DFT results

formula	symmetry	theory	remark	net moment per formula unit [μB]
Zr₅CuAl₂	Pbam	r²SCAN	-	0.00
Na2GeIrO6	P21/c	r²SCAN	-	0.00
CoRh₂Ni	I4̄m2	AM05	-	2.61
Fe7Al8	P4/mmm	PBEsol	-	5.05
Ag₂MgGeS₄	I4̄	r²SCAN+rVV10	-	0.00
NaOH·4H2O	Pm	r²SCAN+rVV10	-	0.00
MnBeGe	P6₃/mmc	r²SCAN+rVV10	-	0.00
Sr₃Fe₂PbO₉	P3̄m1	TM	another spin order may be lower	7.84
hexagonal caesium tetrafluoroaluminate	-	HSE06	-	0.00
Fe2AlSb	P4/mmm	r²SCAN+rVV10	-	0.00
CrSO₄	C2/c	PBE	-	0.00
Sc₅InGa₂	I4/mcm	r²SCAN	-	1.29
Ti₃N	P6₃22	r²SCAN	-	0.00
Y2FeSi2	C2/m	r²SCAN	-	0.00
MoSi₁₄PN₃₂	P1	r²SCAN	-	0.00
Fe₃PtNi₄	P4/mmm	WC	another spin order may be lower	11.27